First-principles data

[HSE06] ordered AlSb0.25As0.75 (#215): calculated band-gap energy = 1.36 eV